Computed values

* Zn2SrP2 (#164): DFT (r2SCAN) percentage change in lattice constant a for a volume change of 1% 0.33, percentage lattice strain Δc/c at 1% volume dilatation 0.35
* Nb3LiO8 (#14): DFT (r2SCAN) percentage change in lattice constant a for a volume change of 1% 0.36, percent change in lattice parameter b per 1% change in volume 0.26, percentage lattice strain Δc/c at 1% volume dilatation 0.33
* LaBiCu2O2S2 (P4mm): DFT (r2SCAN) percentage change in lattice constant a for a volume change of 1% 0.24, percentage lattice strain Δc/c at 1% volume dilatation 0.51
* Gd2GeO5 (#14): DFT (r2SCAN) percentage change in lattice constant a for a volume change of 1% 0.44, percent change in lattice parameter b per 1% change in volume 0.05, percentage lattice strain Δc/c at 1% volume dilatation 0.32
* Ba3InB3O9 (#148): DFT (r2SCAN) percentage change in lattice constant a for a volume change of 1% 0.41, percentage lattice strain Δc/c at 1% volume dilatation 0.17
* NaPrO2 (I41/amd): DFT (r2SCAN) percentage change in lattice constant a for a volume change of 1% 0.08, percentage lattice strain Δc/c at 1% volume dilatation 0.83
* ZnEr2S4 (#62): DFT (r2SCAN) percentage change in lattice constant a for a volume change of 1% 0.38, percent change in lattice parameter b per 1% change in volume 0.35, percentage lattice strain Δc/c at 1% volume dilatation 0.27
* MnYGe (#62): DFT (r2SCAN) percentage change in lattice constant a for a volume change of 1% 0.30, percent change in lattice parameter b per 1% change in volume 0.28, percentage lattice strain Δc/c at 1% volume dilatation 0.42